Compound, Symmetry, System, Functional, Result
trigonal Zr₃IrZn₂, "P3̄m1, trigonal", -, r2SCAN meta-GGA, L* (CIELAB colour) 79; CIE a* -3; b* value 10; colour coordinate C* (CIELAB) 10
L12 ZrRh₃, -, -, r2SCAN meta-GGA, principal EFG component V_zz at the Zr site 0.00 ×10²¹ V/m²; principal EFG component V_zz at the Rh site -4.51 ×10²¹ V/m²; asymmetry parameter η of the Rh EFG tensor 0.00
Li₃N(101̄0) (P6/mmm) on top of Al₂O₃(112̄3) (R3̄c), -, -, r2SCAN+rVV10, work of separation 2.47 J m-2; shortest film–substrate distance 1.81 Å; interface dipole Δ -0.772 eV
orthorhombic PtP₂O₆, "Pmna, orthorhombic", conduction-band electrons, r2SCAN + SOC, max. power factor/τ (T = 300 K) 10 ×10¹⁰ W/(m K² s); max. power factor/τ (T = 600 K) 14 ×10¹⁰ W/(m K² s); max. power factor/τ (T = 900 K) 13 ×10¹⁰ W/(m K² s)